Calculations on a P substitutional on O (PO) (site 2 of 4) in orthorhombic scandium tantalate in Pmn2_1, #31 (1/16 substitution) with GGA-PBEsol yield a net spin magnetisation per cell of 1 μ_B and a highest spin magnetic moment among all atomic sites of 0.471 μ_B. With optPBE-vdW, we obtain for a neutral Bi interstitial in CuBiMo2O8 in P1 (36-atom cell) a net spin magnetisation per cell of 1.001 μ_B and a highest spin magnetic moment among all atomic sites of 0.676 μ_B. Calculations on a Bi substitutional on Mn (BiMn) in cubic cesium manganese chloride (1/8 substitution) with GGA-PBEsol yield a net spin magnetisation per cell of 4 μ_B and a highest spin magnetic moment among all atomic sites of 4.364 μ_B. Calculations on a Cl substitutional on O (ClO) (4-fold site) in orthorhombic Mg2BiAsO6 in Cmcm, #63 (1/24 substitution) with r2SCAN+D4 (remark: doubtful: the moment doesn't fit the electron count, so bands are partly filled on this k-mesh) yield a net spin magnetisation per cell of 0.630 μ_B and a highest spin magnetic moment among all atomic sites of 0.041 μ_B. Calculations on C substituting for O (4-fold site) in fergusonite YNbO4 in C2/c (1 in 16) with mBEEF yield a net spin magnetisation per cell of 2 μ_B and a highest spin magnetic moment among all atomic sites of 0.737 μ_B. With GGA-PBEsol, we obtain for a Fe substitutional on Sn (FeSn) in cubic CsRbSnI6 in F-43m, #216 (1/4 substitution) (remark: doubtful: the moment doesn't fit the electron count, so bands are partly filled on this k-mesh) a net spin magnetisation per cell of 2.25 μ_B and a highest spin magnetic moment among all atomic sites of 2.203 μ_B. With r2SCAN+D3(BJ)-ATM, we obtain for Sb substituting for Ti in Li2Ag2TiS4 in I-42m (1 in 4) a net spin magnetisation per cell of 1 μ_B and a highest spin magnetic moment among all atomic sites of 0.147 μ_B.